Simulation summary

DFT (r2SCAN) run on ScPdPtCu (I-4m2) finished: reflectance at 450 nm = 53 %, reflectance at 550 nm = 54 %, reflectance at 633 nm = 61 %, reflectance at 650 nm = 61 %
DFT (r2SCAN) run on Ta8VGa2 (C2/m) finished: reflectance at 450 nm = 51 %, reflectance at 550 nm = 55 %, reflectance at 633 nm = 58 %, reflectance at 650 nm = 58 %
DFT (r2SCAN) run on NiSn4 (P4/mmm) finished: reflectance at 450 nm = 68 %, reflectance at 550 nm = 69 %, reflectance at 633 nm = 74 %, reflectance at 650 nm = 74 %
DFT (r2SCAN) run on Ca2PdP (P2_1/m) finished: reflectance at 450 nm = 40 %, reflectance at 550 nm = 44 %, reflectance at 633 nm = 41 %, reflectance at 650 nm = 40 %
DFT (r2SCAN) run on YSc2Ru3 (P4/mmm) finished: reflectance at 450 nm = 38 %, reflectance at 550 nm = 44 %, reflectance at 633 nm = 37 %, reflectance at 650 nm = 36 %
DFT (r2SCAN) run on CoGe4 (I4/mmm) finished: reflectance at 450 nm = 54 %, reflectance at 550 nm = 54 %, reflectance at 633 nm = 51 %, reflectance at 650 nm = 51 %
DFT (r2SCAN) run on TaNb2Mo5 (I4/mmm) finished: reflectance at 450 nm = 59 %, reflectance at 550 nm = 55 %, reflectance at 633 nm = 58 %, reflectance at 650 nm = 59 %
DFT (r2SCAN) run on CaSc2GaO (P4/mmm) finished: reflectance at 450 nm = 47 %, reflectance at 550 nm = 54 %, reflectance at 633 nm = 55 %, reflectance at 650 nm = 55 %
DFT (r2SCAN) run on Ti4PdC2 (Cmcm) finished: reflectance at 450 nm = 45 %, reflectance at 550 nm = 44 %, reflectance at 633 nm = 47 %, reflectance at 650 nm = 48 %
DFT (r2SCAN) run on MAX-phase Nb2GaC finished: reflectance at 450 nm = 48 %, reflectance at 550 nm = 48 %, reflectance at 633 nm = 47 %, reflectance at 650 nm = 47 %
DFT (r2SCAN) run on CaYNi4Si4 (P4/mmm) finished: reflectance at 450 nm = 38 %, reflectance at 550 nm = 39 %, reflectance at 633 nm = 52 %, reflectance at 650 nm = 54 %
DFT (r2SCAN) run on Ag4Ga3Al (C2/m) finished: reflectance at 450 nm = 80 %, reflectance at 550 nm = 80 %, reflectance at 633 nm = 79 %, reflectance at 650 nm = 79 %
DFT (r2SCAN) run on Hf4Zn3In (Pmmm) finished: reflectance at 450 nm = 48 %, reflectance at 550 nm = 49 %, reflectance at 633 nm = 51 %, reflectance at 650 nm = 52 %
DFT (r2SCAN) run on Ti2PdC (Cmcm) finished: reflectance at 450 nm = 49 %, reflectance at 550 nm = 50 %, reflectance at 633 nm = 53 %, reflectance at 650 nm = 53 %
DFT (r2SCAN) run on ScPt2Zn2 (P2_1/m) finished: reflectance at 450 nm = 46 %, reflectance at 550 nm = 52 %, reflectance at 633 nm = 55 %, reflectance at 650 nm = 56 %
DFT (r2SCAN) run on MgZr4Cu (P4/mmm) finished: reflectance at 450 nm = 60 %, reflectance at 550 nm = 56 %, reflectance at 633 nm = 60 %, reflectance at 650 nm = 61 %